DFT results

Calculations on calcium silver zinc silicide (Ca2AgZn4Si3) (P-4m2) with r²SCAN yield a K0 of 77 GPa. With r²SCAN, we obtain for magnesium gold germanide (MgAu5Ge) (P4/mmm) a magnitude of CQ(Ge) of 26.8 MHz and a position of the highest-frequency peak in the germanium NQR spectrum of 4.47 MHz.